[GFN1-xTB (tight binding)] ordered CuI0.25Cl0.75 in P-43m: directionally averaged hole effective mass (harmonic mean) = 1.944 mₑ, Voigt–Reuss–Hill shear modulus = 14.11 GPa, E_Hill = 39.11 GPa, highest phonon frequency at q = 0 for the cell used in the calculation = 237.8 cm^-1, CuI–CuCl mixing energy (F-43m endmembers as reference) = 10.08 meV atom⁻¹, isotropic Poisson ratio (VRH) = 0.386
[PBEsol] Ti2SnGeO8 in Cmm2: directionally averaged hole effective mass (harmonic mean) = 1.626 mₑ, Voigt–Reuss–Hill shear modulus = 107.1 GPa, E_Hill = 276.8 GPa, isotropic Poisson ratio (VRH) = 0.293, polycrystalline longitudinal sound velocity = 8.210 km s⁻¹
[r2SCAN] anatase TiO2 in I41/amd, -1% biaxial strain in the (001) plane: directionally averaged hole effective mass (harmonic mean) = 1.507 mₑ, energy relative to the unstrained structure = 2.299 meV atom⁻¹, half-trace of the in-plane stress tensor (compression negative) = -3.051 GPa; vs measured: unstrained TiO2 (anatase, I41/amd): hole mass 0.8 m_e (298 K)
[GLLB-SC] AgNCO in R3m: directionally averaged hole effective mass (harmonic mean) = 1.361 mₑ